Within DD-RSH-CAM, AlBe₂F₇ (space group P312, no. 149) is found to have a calculated DD-RSH-CAM direct–fundamental gap difference E_g,dir − E_g of 0.02 eV.
Within DD-RSH-CAM with spin-orbit coupling, ordered SrSnV₂W₀.₅Mo₀.₅O₁₁ (space group P1, no. 1) is found to have a calculated DD-RSH-CAM direct–fundamental gap difference E_g,dir − E_g of 0.11 eV.
thallium metavanadate (TlVO₃) (space group Pbcm, no. 57) was studied in DD-RSH-CAM with spin-orbit coupling, where its calculated DD-RSH-CAM direct–fundamental gap difference E_g,dir − E_g equals 0.08 eV.
Sn₄TiS₆ (space group Cc, no. 9) was studied in DD-RSH-CAM with spin-orbit coupling, where its calculated DD-RSH-CAM direct–fundamental gap difference E_g,dir − E_g equals 0.03 eV.
Within DD-RSH-CAM with spin-orbit coupling, ordered BeSe₀.₇₅S₀.₂₅ (space group P4̄m2, no. 115) is found to have a calculated DD-RSH-CAM direct–fundamental gap difference E_g,dir − E_g of 0.09 eV.
Within DD-RSH-CAM with spin-orbit coupling, cristobalite-type boron arsenate is found to have a calculated DD-RSH-CAM direct–fundamental gap difference E_g,dir − E_g of 0.38 eV.
Within DD-RSH-CAM with spin-orbit coupling, ordered In₀.₅Ga₀.₅AlTe₃ (space group P1, no. 1) is found to have a calculated DD-RSH-CAM direct–fundamental gap difference E_g,dir − E_g of 0.18 eV.